## NaCo(SO4)F·2H2O (space group P21/m)
r2SCAN+U results
lattice vibrational entropy at 50 K: 20 J/(mol K)
lattice vibrational entropy at 100 K: 66 J/(mol K)
lattice vibrational entropy at 200 K: 155 J/(mol K)
lattice vibrational entropy at 298 K: 230 J/(mol K)
lattice vibrational entropy at 600 K: 399 J/(mol K)
lattice vibrational entropy at 1000 K: 545 J/(mol K)

## triclinic ordered Sb2Se0.75S2.25 (space group No. 2)
r2SCAN+rVV10 results
lattice vibrational entropy at 50 K: 29.5 J/(mol K)
lattice vibrational entropy at 100 K: 74.0 J/(mol K)
lattice vibrational entropy at 200 K: 142.0 J/(mol K)
lattice vibrational entropy at 298 K: 187.5 J/(mol K)
lattice vibrational entropy at 600 K: 272.0 J/(mol K)
lattice vibrational entropy at 1000 K: 335.0 J/(mol K)

## RbFeS2 (space group C2/c)
r2SCAN+rVV10 results
lattice vibrational entropy at 50 K: 21.6 J/(mol K)
lattice vibrational entropy at 100 K: 54.4 J/(mol K)
lattice vibrational entropy at 200 K: 104.8 J/(mol K)
lattice vibrational entropy at 298 K: 139.6 J/(mol K)
lattice vibrational entropy at 600 K: 206.0 J/(mol K)
lattice vibrational entropy at 1000 K: 256.4 J/(mol K)

## monoclinic KGd(SO4)2·H2O (space group No. 14)
r²SCAN results
lattice vibrational entropy at 50 K: 33 J/(mol K)
lattice vibrational entropy at 100 K: 96 J/(mol K)
lattice vibrational entropy at 200 K: 204 J/(mol K)
lattice vibrational entropy at 298 K: 290 J/(mol K)
lattice vibrational entropy at 600 K: 482 J/(mol K)
lattice vibrational entropy at 1000 K: 646 J/(mol K)

## NdGa2Al2 (space group I4/mmm)
r²SCAN results
lattice vibrational entropy at 50 K: 18.0 J/(mol K)
lattice vibrational entropy at 100 K: 57.0 J/(mol K)
lattice vibrational entropy at 200 K: 122.5 J/(mol K)
lattice vibrational entropy at 298 K: 167.5 J/(mol K)
lattice vibrational entropy at 600 K: 251.5 J/(mol K)
lattice vibrational entropy at 1000 K: 314.5 J/(mol K)

## orthorhombic MgV2O6 (space group No. 38)
r²SCAN results
lattice vibrational entropy at 50 K: 17.1 J/(mol K)
lattice vibrational entropy at 100 K: 47.7 J/(mol K)
lattice vibrational entropy at 200 K: 111.6 J/(mol K)
lattice vibrational entropy at 298 K: 167.4 J/(mol K)
lattice vibrational entropy at 600 K: 295.2 J/(mol K)
lattice vibrational entropy at 1000 K: 402.3 J/(mol K)
observed: MgV2O6 (C2/m): standard entropy 161 J/(mol K) (298 K)

## monoclinic Ba3TlBr (space group No. 11)
r2SCAN+rVV10 results
lattice vibrational entropy at 50 K: 74.0 J/(mol K)
lattice vibrational entropy at 100 K: 147.5 J/(mol K)
lattice vibrational entropy at 200 K: 230.0 J/(mol K)
lattice vibrational entropy at 298 K: 279.0 J/(mol K)
lattice vibrational entropy at 600 K: 366.0 J/(mol K)
lattice vibrational entropy at 1000 K: 429.5 J/(mol K)

## cubic ordered Mg0.75Zn0.25O (space group No. 221)
r²SCAN results
lattice vibrational entropy at 50 K: 0.6 J/(mol K)
lattice vibrational entropy at 100 K: 4.4 J/(mol K)
lattice vibrational entropy at 200 K: 18.0 J/(mol K)
lattice vibrational entropy at 298 K: 31.6 J/(mol K)
lattice vibrational entropy at 600 K: 61.8 J/(mol K)
lattice vibrational entropy at 1000 K: 86.2 J/(mol K)

## monoclinic NH4Co(HCO2)Cl2 (space group No. 15)
r2SCAN+U+rVV10 results
lattice vibrational entropy at 50 K: 20 J/(mol K)
lattice vibrational entropy at 100 K: 65 J/(mol K)
lattice vibrational entropy at 200 K: 148 J/(mol K)
lattice vibrational entropy at 298 K: 209 J/(mol K)
lattice vibrational entropy at 600 K: 338 J/(mol K)
lattice vibrational entropy at 1000 K: 452 J/(mol K)

## AgBi2RhO6 (space group R3)
r²SCAN results
lattice vibrational entropy at 50 K: 33 J/(mol K)
lattice vibrational entropy at 100 K: 88 J/(mol K)
lattice vibrational entropy at 200 K: 185 J/(mol K)
lattice vibrational entropy at 298 K: 262 J/(mol K)
lattice vibrational entropy at 600 K: 420 J/(mol K)
lattice vibrational entropy at 1000 K: 543 J/(mol K)

## hexagonal K2MnF6
r2SCAN+U results
lattice vibrational entropy at 50 K: 27.9 J/(mol K)
lattice vibrational entropy at 100 K: 83.7 J/(mol K)
lattice vibrational entropy at 200 K: 176.4 J/(mol K)
lattice vibrational entropy at 298 K: 246.6 J/(mol K)
lattice vibrational entropy at 600 K: 387.9 J/(mol K)
lattice vibrational entropy at 1000 K: 499.5 J/(mol K)

## CaB2N2H10 (space group C2)
r2SCAN+rVV10 results
lattice vibrational entropy at 50 K: 10 J/(mol K)
lattice vibrational entropy at 100 K: 38 J/(mol K)
lattice vibrational entropy at 200 K: 96 J/(mol K)
lattice vibrational entropy at 298 K: 146 J/(mol K)
lattice vibrational entropy at 600 K: 274 J/(mol K)
lattice vibrational entropy at 1000 K: 405 J/(mol K)

## B1 AlN
r²SCAN results
lattice vibrational entropy at 50 K: 0.2 J/(mol K)
lattice vibrational entropy at 100 K: 1.4 J/(mol K)
lattice vibrational entropy at 200 K: 9.6 J/(mol K)
lattice vibrational entropy at 298 K: 20.0 J/(mol K)
lattice vibrational entropy at 600 K: 47.0 J/(mol K)
lattice vibrational entropy at 1000 K: 70.6 J/(mol K)
observed: AlN (P63mc): standard entropy 20.2 J/(mol K) (single crystal, 298 K)

## monoclinic Sr3Be2O5 (space group No. 14)
r²SCAN results
lattice vibrational entropy at 50 K: 19 J/(mol K)
lattice vibrational entropy at 100 K: 62 J/(mol K)
lattice vibrational entropy at 200 K: 146 J/(mol K)
lattice vibrational entropy at 298 K: 213 J/(mol K)
lattice vibrational entropy at 600 K: 359 J/(mol K)
lattice vibrational entropy at 1000 K: 478 J/(mol K)

## Pd2Si (space group Pnma)
r²SCAN results
lattice vibrational entropy at 50 K: 9.9 J/(mol K)
lattice vibrational entropy at 100 K: 31.8 J/(mol K)
lattice vibrational entropy at 200 K: 69.3 J/(mol K)
lattice vibrational entropy at 298 K: 95.7 J/(mol K)
lattice vibrational entropy at 600 K: 145.5 J/(mol K)
lattice vibrational entropy at 1000 K: 183.3 J/(mol K)

## monoclinic Al3CrO6 (space group No. 7)
r2SCAN+U results
lattice vibrational entropy at 50 K: 1 J/(mol K)
lattice vibrational entropy at 100 K: 11 J/(mol K)
lattice vibrational entropy at 200 K: 56 J/(mol K)
lattice vibrational entropy at 298 K: 110 J/(mol K)
lattice vibrational entropy at 600 K: 247 J/(mol K)
lattice vibrational entropy at 1000 K: 365 J/(mol K)

## monoclinic KAl2Br7 (space group No. 14)
r2SCAN+rVV10 results
lattice vibrational entropy at 50 K: 107 J/(mol K)
lattice vibrational entropy at 100 K: 215 J/(mol K)
lattice vibrational entropy at 200 K: 354 J/(mol K)
lattice vibrational entropy at 298 K: 444 J/(mol K)
lattice vibrational entropy at 600 K: 612 J/(mol K)
lattice vibrational entropy at 1000 K: 738 J/(mol K)

## orthorhombic Cs2GaSb2 (space group No. 62)
r2SCAN+rVV10 results
lattice vibrational entropy at 50 K: 67.0 J/(mol K)
lattice vibrational entropy at 100 K: 132.0 J/(mol K)
lattice vibrational entropy at 200 K: 210.5 J/(mol K)
lattice vibrational entropy at 298 K: 258.5 J/(mol K)
lattice vibrational entropy at 600 K: 344.5 J/(mol K)
lattice vibrational entropy at 1000 K: 408.0 J/(mol K)

## rhombohedral ScWF6 (space group No. 148)
r2SCAN+U results
lattice vibrational entropy at 50 K: 19.2 J/(mol K)
lattice vibrational entropy at 100 K: 62.4 J/(mol K)
lattice vibrational entropy at 200 K: 142.4 J/(mol K)
lattice vibrational entropy at 298 K: 204.8 J/(mol K)
lattice vibrational entropy at 600 K: 331.2 J/(mol K)
lattice vibrational entropy at 1000 K: 429.6 J/(mol K)

## fluorcaphite (SrCa4(PO4)3F)
r²SCAN results
lattice vibrational entropy at 50 K: 23 J/(mol K)
lattice vibrational entropy at 100 K: 97 J/(mol K)
lattice vibrational entropy at 200 K: 258 J/(mol K)
lattice vibrational entropy at 298 K: 391 J/(mol K)
lattice vibrational entropy at 600 K: 685 J/(mol K)
lattice vibrational entropy at 1000 K: 932 J/(mol K)

## orthorhombic LiAg3O2 (space group No. 72)
r²SCAN results
lattice vibrational entropy at 50 K: 28.8 J/(mol K)
lattice vibrational entropy at 100 K: 70.2 J/(mol K)
lattice vibrational entropy at 200 K: 134.4 J/(mol K)
lattice vibrational entropy at 298 K: 183.0 J/(mol K)
lattice vibrational entropy at 600 K: 279.6 J/(mol K)
lattice vibrational entropy at 1000 K: 354.0 J/(mol K)

## rhombohedral CoMn3O8 (space group No. 166)
r2SCAN+U+rVV10 results
lattice vibrational entropy at 50 K: 7 J/(mol K)
lattice vibrational entropy at 100 K: 28 J/(mol K)
lattice vibrational entropy at 200 K: 90 J/(mol K)
lattice vibrational entropy at 298 K: 158 J/(mol K)
lattice vibrational entropy at 600 K: 328 J/(mol K)
lattice vibrational entropy at 1000 K: 470 J/(mol K)

## monoclinic B2S2O9 (space group No. 5)
r2SCAN+rVV10 results
lattice vibrational entropy at 50 K: 8 J/(mol K)
lattice vibrational entropy at 100 K: 31 J/(mol K)
lattice vibrational entropy at 200 K: 90 J/(mol K)
lattice vibrational entropy at 298 K: 148 J/(mol K)
lattice vibrational entropy at 600 K: 300 J/(mol K)
lattice vibrational entropy at 1000 K: 443 J/(mol K)

## orthorhombic Ta2O5 (space group No. 59)
r²SCAN results
lattice vibrational entropy at 50 K: 9.8 J/(mol K)
lattice vibrational entropy at 100 K: 36.4 J/(mol K)
lattice vibrational entropy at 200 K: 93.8 J/(mol K)
lattice vibrational entropy at 298 K: 142.1 J/(mol K)
lattice vibrational entropy at 600 K: 245.7 J/(mol K)
lattice vibrational entropy at 1000 K: 329.7 J/(mol K)
observed: Ta2O5 (phase not stated): standard entropy 34.2 cal/(mol K) (298 K)

## SrSc2Si3O10 (space group P21/m)
r²SCAN results
lattice vibrational entropy at 50 K: 11 J/(mol K)
lattice vibrational entropy at 100 K: 54 J/(mol K)
lattice vibrational entropy at 200 K: 157 J/(mol K)
lattice vibrational entropy at 298 K: 251 J/(mol K)
lattice vibrational entropy at 600 K: 470 J/(mol K)
lattice vibrational entropy at 1000 K: 658 J/(mol K)

## alpha-SrAl2O4
r²SCAN results
lattice vibrational entropy at 50 K: 9.1 J/(mol K)
lattice vibrational entropy at 100 K: 32.9 J/(mol K)
lattice vibrational entropy at 200 K: 81.9 J/(mol K)
lattice vibrational entropy at 298 K: 125.3 J/(mol K)
lattice vibrational entropy at 600 K: 223.3 J/(mol K)
lattice vibrational entropy at 1000 K: 306.6 J/(mol K)
observed: standard entropy 108.8 J/(mol K) (298 K)

## perovskite CaSnO3
r²SCAN results
lattice vibrational entropy at 50 K: 4.0 J/(mol K)
lattice vibrational entropy at 100 K: 21.0 J/(mol K)
lattice vibrational entropy at 200 K: 62.5 J/(mol K)
lattice vibrational entropy at 298 K: 98.0 J/(mol K)
lattice vibrational entropy at 600 K: 174.0 J/(mol K)
lattice vibrational entropy at 1000 K: 235.0 J/(mol K)
observed: standard entropy 83.7 J/(mol K) (298 K)

## rhombohedral TbAl3(BO3)4 (space group No. 155)
r²SCAN results
lattice vibrational entropy at 50 K: 10 J/(mol K)
lattice vibrational entropy at 100 K: 42 J/(mol K)
lattice vibrational entropy at 200 K: 138 J/(mol K)
lattice vibrational entropy at 298 K: 236 J/(mol K)
lattice vibrational entropy at 600 K: 486 J/(mol K)
lattice vibrational entropy at 1000 K: 710 J/(mol K)

## orthorhombic TaO2 (space group No. 61)
r²SCAN results
lattice vibrational entropy at 50 K: 3.6 J/(mol K)
lattice vibrational entropy at 100 K: 13.8 J/(mol K)
lattice vibrational entropy at 200 K: 37.2 J/(mol K)
lattice vibrational entropy at 298 K: 57.6 J/(mol K)
lattice vibrational entropy at 600 K: 102.3 J/(mol K)
lattice vibrational entropy at 1000 K: 138.9 J/(mol K)

## tetragonal CeNF (space group No. 129)
r²SCAN results
lattice vibrational entropy at 50 K: 4.2 J/(mol K)
lattice vibrational entropy at 100 K: 18.0 J/(mol K)
lattice vibrational entropy at 200 K: 47.7 J/(mol K)
lattice vibrational entropy at 298 K: 71.4 J/(mol K)
lattice vibrational entropy at 600 K: 118.8 J/(mol K)
lattice vibrational entropy at 1000 K: 156.0 J/(mol K)

## triclinic Sn2MoF8 (space group No. 2)
r2SCAN+U+rVV10 results
lattice vibrational entropy at 50 K: 44 J/(mol K)
lattice vibrational entropy at 100 K: 117 J/(mol K)
lattice vibrational entropy at 200 K: 239 J/(mol K)
lattice vibrational entropy at 298 K: 328 J/(mol K)
lattice vibrational entropy at 600 K: 505 J/(mol K)
lattice vibrational entropy at 1000 K: 642 J/(mol K)

## tetragonal ZnBeTe2 (space group No. 122)
r2SCAN+rVV10 results
lattice vibrational entropy at 50 K: 18.4 J/(mol K)
lattice vibrational entropy at 100 K: 50.4 J/(mol K)
lattice vibrational entropy at 200 K: 98.8 J/(mol K)
lattice vibrational entropy at 298 K: 133.2 J/(mol K)
lattice vibrational entropy at 600 K: 198.8 J/(mol K)
lattice vibrational entropy at 1000 K: 248.8 J/(mol K)